Computed values

Crystal & Symmetry & System & Method & Result \\
\hline
Mg5Zn2Se3Te4 & R3m, No. 160 & - & DFT-LDA & calculated smallest direct gap 1.357 eV \\
Ca3PdAg2 & Cmmm, No. 65 & - & r²SCAN & per-atom electron population of the occupied Pd(4d) states 9.7; normalized first moment of the occupied Pd 4d projected density of states about EF -2.84 eV; per-atom electron population of the occupied Ag(4d) states 9.9; normalized first moment of the occupied Ag 4d projected density of states about EF -5.14 eV \\
W2OsB2 & Pnnm, No. 58 & compare: mixture & GGA-PBEsol & volume calculated with the PBEsol functional 11.07 Å³ per atom; E_f (PBEsol) -0.305 eV per atom \\
Nb2W2S5Te3 & P3m1, No. 156 & Te_{S}^0 (site 5 of 5), 36-atom simulation cell & rVV10 & density of electronic states g(E) within roughly 0.4 eV on either side of the Fermi level 0.488 states/eV per atom \\